Pd₃Au₃In₂ (#47) | r²SCAN | shear modulus 33.9 GPa | Young's modulus 94.6 GPa | Poisson ratio 0.39 | density 13.9 g/cm³ | hydrostatic bulk modulus 148 GPa | universal anisotropy index 0.43
Mg₁₃Au₂ (#2) | r²SCAN | mean Bader charge (Mg) 0.70 e | mean Bader charge (Au) -4.55 e
Fm-3m CoSi2(110) on R-3m RbSmO2(10-14), fit 3 | r2SCAN+rVV10 (remark: this method failed a lab check: work of separation) | work of separation 1.11 J/m²
Nb₃Au₂/AlAs (001) | r2SCAN with HSE06 band edges (remark: this method failed its lab check) | electron barrier 0.94 eV | hole barrier 1.05 eV
NbO₂ (#88), at 600 K | r²SCAN | frequency below which heat is carried in 100 nm grains (50%) 92 cm-1 | frequency below which heat is carried in 100 nm grains (90%) 255 cm-1
PbZn₄Te₅ (#166), at 4 GPa | r²SCAN | volume 23.9 Å³ per atom
GdPdZn (#189) | r²SCAN | states at the Fermi level 0.64 per eV per atom
K₃Dy₂YTe₆ (#12), (Dy_Y + Y_Dy) defect complex, charge: 0 | r2SCAN+rVV10 | energy to exchange two nearby atoms 0.00 eV
MgZnC (#166), 2 + 2 superlattice | PBEsol | shear modulus (Hill average) 84.31 GPa | Young's modulus (Hill average) 204.0 GPa | Poisson's ratio (Hill average) 0.209 | longitudinal speed of sound in a polycrystal 7.052 km/s | transverse speed of sound in a polycrystal 4.274 km/s | elastic Debye temperature 611.0 K
InS (R-3m) | r2SCAN+rVV10 | vibrational free energy (50 K) 33 meV/atom | vibrational free energy (100 K) 28 meV/atom | vibrational free energy (200 K) 8 meV/atom | vibrational free energy (298 K) -23 meV/atom | vibrational free energy (600 K) -160 meV/atom | vibrational free energy (1000 K) -401 meV/atom
GeMoO₂ (#13) | r2SCAN+U | volume 13.5 Å³ per atom
V₂AlB₆ (#191) | r²SCAN | computed band gap 0.00 eV
Li₂HfF₆ (#162), europium-on-lithium substitution (Eu(Li)) | r2SCAN with HSE06 band edges | zero phonon line (hole capture at charge +1) 4.98 eV | relaxation energy (hole capture at charge +1) 1.45 eV | mean phonon energy (hole capture at charge +1) 59 meV | lower bound on the Huang Rhys factor (hole capture at charge +1) 24.8 | classical barrier to nonradiative capture (hole capture at charge +1) 2.13 eV | emission peak if radiative (hole capture at charge +1) 3.52 eV
IrCo₂Al₃ (#65) | PBEsol | phonon-limited resistivity at 300 K 4.8 μΩ cm
MnFePtNi₉ (#99) | SevenNet-l3i5 (machine-learned potential) (remark: without LO-TO splitting) | highest zone-center phonon 291 cm⁻¹
ordered Fe₂TiSi₀.₅Ge₀.₅ (#129), 2 + 2 superlattice | SCAN+rVV10 (remark: doubtful: it includes the strain energy of another functional's geometry) | formation energy -0.59 eV per atom
alpha-quartz SiO₂, zirconium-vacancy pair (Zr(Si)–v(Si)) | HSE06 (remark: Zr_Si–v_Si can rearrange into a lower defect) | transition level above valence band (0/-1) 2.56 eV | transition level below conduction band (0/-1) 5.22 eV
C16H12CoN2O6 (P21/c), O 1s core level | HSE06 | binding energy from the valence band top 529.48 eV
Gd₂SiO₅ (#15), at 300 K | r²SCAN | cubic forces at classical thermal displacements percent of harmonic 14 | four phonon percent of heat carrying phonons scattering 10 | tunnelling percent of conductivity 12
Fm-3m NaCl(100) on Fm-3m BaTe(100) | r2SCAN+rVV10 | work of separation 0.273 J/m² | shortest distance across 3.21 Å | interface dipole -0.432 eV
Mg₂Pd₄AuTe (#166) | r²SCAN | states at Fermi level with spin-orbit coupling 0.29 per eV per atom
Ag2TaV2S6 (P-1) | r²SCAN | mean field temperature 377 K
K₂AtBr₅ (#2) | r2SCAN+rVV10 | electron mass (at 25° from the normal to the bc plane) 0.30 m_e | electron mass (along b) 20 m_e
Au2GeSb (Pmmn) | r²SCAN | states at the Fermi level 0.40 per eV per atom
Hg4SeTe3 (Amm2) | PBEsol | volume 33.1 Å³ per atom
AuAlSiO4 (I-4) | SevenNet-0+D3(BJ) (machine-learned potential) | volume 14.0 Å³ per atom
Cs₂Se₃ (#36) | r2SCAN + spin-orbit coupling (remark: The undoped crystal's own electrons and holes change the coefficient by 10 μV/K or more up to 10¹⁹ per cm³ at 900 K, and the second set's often at heavier doping and lower temperature too. Those values, of which some even have their sign reversed, hang on the gap, and on giving electrons and holes the same relaxation time. r2SCAN usually makes a gap too narrow. HSE06 gives these bands a gap of 1.63 eV) | undoped Seebeck coefficient with scattering by density of states (600 K) -874 μV/K | undoped Seebeck coefficient with scattering by density of states (900 K) -592 μV/K
Zr₄Co₃Ga (#123) | PBEsol | density 7.844 g/cm³ | mean distance to the nearest neighbour 2.728 Å | lattice constant a 3.094 Å | lattice constant c 13.52 Å | mean distance from Zr to its 13 nearest neighbours 2.902 Å
Cr₃SiTe₃ (#166) | r2SCAN, by a search for non-collinear orders | net moment with spins free to turn 0.00 μB per formula unit
Cu₃Ge (#139) | r²SCAN | interband ε2 (3 eV) 8.4 | interband ε2 (5 eV) 7.5
La₄BiAs₂P (#10) | r2SCAN+rVV10 | band centre from the Fermi level (filled shells, Bi 6p) -1.46 eV | electrons per atom (filled shells, As 4s) 1.5 | band centre from the Fermi level (filled shells, As 4s) -9.68 eV | electrons per atom (filled shells, As 4p) 3.9 | band centre from the Fermi level (filled shells, As 4p) -1.75 eV | electrons per atom (filled shells, P 3p) 4.0
stillwellite-type PrGeBO₅ (#144), at 300 K | r²SCAN | median free path (heat carriers) 29 nm | median speed (heat carriers) 3.2 km/s | median lifetime (heat carriers) 8.9 ps